the +2% strained H2N-Si-O-Si(NH)-F surface dimer was studied in DFT-PBE, where its sum of the strain and steric energies equals 0.42 eV per dimer and its ionization energy (IE) equals 4.69 eV.

Within DFT-PBE, the +1%-strained surface with HO–Si(O)(O)–Si–CCH dimers is found to have a sum of the strain and steric energies of 0.50 eV per dimer and an ionization energy (IE) of 4.28 eV.

H2N–Si–O–Si(NH)–NH2 dimers was studied in DFT-PBE, where its sum of the strain and steric energies equals 0.71 eV per dimer and its ionization energy (IE) equals 4.07 eV.

the H2N–Si(O)–O–Si(O)–OH surface dimer at +0.5% strain was studied in DFT-PBE, where its sum of the strain and steric energies equals 0.80 eV per dimer and its ionization energy (IE) equals 4.58 eV.